When trigonal TaV2SiC4 in #156 is calculated with r2SCAN, the formation energy is -0.1 eV per atom. We ran r2SCAN+U on monoclinic CrSn(PO4)2 in #11 and found that its mean atomic volume is 12 Å³ per atom. When rhombohedral sodium neodymium holmium telluride (Na4NdHo3Te8) in #166 is calculated with HSE06 (remark: 4f levels left out), the computed VBM–CBM gap is 1.8 eV. When amorphous HfSiLaON (18.9 at.% Hf, 11.7 at.% Si, 5.8 at.% La, 50.9 at.% O and 12.7 at.% N) is calculated with r2SCAN+rVV10 (remark: a learned potential made the glass; this method failed its lab check; its conductivities tend to be low), the κ_AF at 600 K is 0.786 W/(m·K). When Hf9W4Se in P63/mmc is calculated with r2SCAN, the elastic stiffness C11 is 201 GPa, the elastic stiffness C12 is 99.7 GPa, the elastic stiffness C13 is 106 GPa, the elastic stiffness C33 is 253 GPa and the elastic stiffness C44 is 80.7 GPa. When cubic Ti-Mn-Ru-Al compound TiMnRuAl in #216 (two-up, two-down spin sequence) is calculated with r2SCAN, the maximum atom-resolved spin moment is 2.890 μB. When tetragonal Sr2La4Sb3N2 in #139 is calculated with r2SCAN+rVV10, the perceptual lightness L* is 63, the a* is 3, the CIELAB b* is -8 and the metric chroma C*_ab is 8. When monoclinic titanium arsenide (Ti7As4) in #12 is calculated with r2SCAN, the formation energy is -1.0 eV per atom. When rhombohedral ordered Mg0.5Zn0.5In in #166 is calculated with PBEsol, the lowest zone-center optical phonon frequency (negative if imaginary) is 50.90 cm^-1. When RhPt6Cu in P4/mmm is calculated with r2SCAN, the bulk modulus B_0 is 253 GPa. When monoclinic C12H14AgN3O3S in #7 is calculated with r2SCAN+rVV10, the in-plane electron effective mass is 2.8 m₀, the n-type DOS effective mass is 5.9 m₀, the effective conduction band density of states (300 K) is 3.6e+20 cm^-3, the energy of the next conduction band above the lowest one is 0.07 eV, the effective mass of holes is 4.8 m₀ and the effective mass of holes within the layers is 3.2 m₀. We ran PBE0 on triclinic TlSbS2 (geometry optimized at the r²SCAN+rVV10 level) and found that its computed minimum direct band gap is 2.51 eV. Experimentally, it has a smallest direct gap of 1.69 eV (300 K, reflectivity). We ran r2SCAN+U on BaTi4O6 in Pmm2 and found that its maximum integrated spin magnetization within an atomic sphere is 0.67 μB and its ΔE (lowest non-altermagnetic order minus lowest altermagnetic order) is -69 meV per magnetic atom. We ran r2SCAN on chalcopyrite BeCN2 and found that its density ρ is 3.34 g/cm³, its energy above the lowest-energy combination of other phases is 130 meV per atom and its crystal binding energy relative to isolated atoms is 5.71 eV per atom. When monoclinic sodium silver palladium chloride (NaAg2PdCl8) in #10 is calculated with HSE06, the max. abs. magnetic moment per Ag atom (within atomic spheres) is 0.23 μB and the max. abs. magnetic moment per Pd atom (within atomic spheres) is 0.15 μB. We ran PBEsol+DMFT at 600 K with a fixed double counting, paramagnetic on tetragonal titanium chromium indium germanide (Ti4Cr2InGe) in #115 (double counting: fixed, bands: pbesol, kelvin: 600) and found that its gap in the paramagnetic DMFT spectral function is 0.0 eV, its DMFT mass enhancement 1/Z is 2.54, its DMFT Sommerfeld coefficient per mole of formula units is 73.5 mJ/(mol K²), its long-time local moment from DMFT is 1.74 μB and its instantaneous local moment (DFT+DMFT) is 2.75 μB. When double perovskite Ca2LaRuO6 is calculated with r2SCAN, the mean atoms-in-molecules (AIM) basin volume for Ca is 12.1 Å³, the mean atoms-in-molecules (AIM) basin volume for La is 18.2 Å³, the mean atoms-in-molecules (AIM) basin volume for Ru is 9.9 Å³ and the mean atoms-in-molecules (AIM) basin volume for O is 14.0 Å³. We ran r2SCAN on tetragonal ordered SrSn0.5Ge0.5P2 in #82 and found that its orientationally averaged effective hole mass (harmonic average) is 0.368 m₀. When triclinic rubidium bromide (RbBr3) in #2 (at the lattice parameters of KBr3) is calculated with HSE06, the computed VBM–CBM gap is 2.9 eV. When orthorhombic HfTeS in #39 is calculated with r2SCAN+rVV10, the mean atomic volume is 27 Å³ per atom. When tetragonal La-Sc-Pd-Sn compound La2ScPd4Sn3 in #115 is calculated with r2SCAN, the N(E_F) is 0.72 per eV per atom. We ran r2SCAN on orthorhombic silver gold antimonide (Ag2Au3Sb) in #65 and found that its N(E_F) is 0.27 per eV per atom. When orthorhombic PbSF in #64 is calculated with r2SCAN+rVV10, the Pb-site V_zz is -2.89 ×10²¹ V/m², the η of the EFG at Pb is 0.81, the S-site V_zz is 23.7 ×10²¹ V/m², the η of the EFG at S is 0.05, the modulus of the sulfur nuclear quadrupole coupling e²Qq/h is 39.8 MHz and the maximum sulfur nuclear quadrupole resonance (NQR) frequency is 19.9 MHz. We ran r2SCAN+rVV10 with HSE06 band edges on a native arsenic interstitial (As_i) in CaAl2Si2-type BaCd2As2 (growth conditions most conducive to defect formation) (remark: further charges may be stable) and found that its formation energy ΔE_f with the Fermi level at the center of the bandgap is 2.46 eV. When tetragonal Sc-Ni-Cu compound Sc4NiCu3 in #123 is calculated with LDA, the formation energy is -0.3 eV per atom. When F on O's site in RbGaCr2O8 in C2/m (site 4i at 0.32 0 0.88, in equilibrium with the phases into which the crystal would decompose) is calculated with r2SCAN with HSE06 band edges (remark: further charges may be stable), the energy of formation for net charge +1 with the electron chemical potential at the VBM is -1.22 eV and the energy of formation for net charge 0 with the electron chemical potential at the VBM is 1.05 eV. When trigonal Ba-Mg-Cu-Bi compound Ba3Mg2Cu2Bi4 in #164 ((0001) in-plane biaxial strain of +1%) is calculated with r2SCAN, the strain energy is 1.600 meV per atom and the direction-averaged in-plane stress σ_ip (positive for tension) is 0.878 GPa. We ran r2SCAN+U on triclinic iron iridium oxide (FeIrO5) in #2 and found that its mean atomic volume is 11 Å³ per atom. We ran r2SCAN on Na2NbPN4 in I-4 and found that its energy above hull (E_hull) is 37 meV per atom, its crystal binding energy relative to isolated atoms is 4.75 eV per atom and its density ρ is 3.47 g/cm³. When hexagonal titanium nitride (TiN) in #187 is calculated with PBEsol, the net spin moment is 0.2 Bohr magnetons per atom. We ran r2SCAN+rVV10 on Rb4LaNd3Se8 in R-3m and found that its mean atomic volume is 33 Å³ per atom. When monoclinic CaPb4Se2S3 in #12 is calculated with r2SCAN, the maximum zone-centre phonon frequency ω_max of the modelled cell is 206.7 cm^-1 and the ΔE_mix vs. I4/m CaPb4S5 and I4/m CaPb4Se5 is 7.580 meV per atom.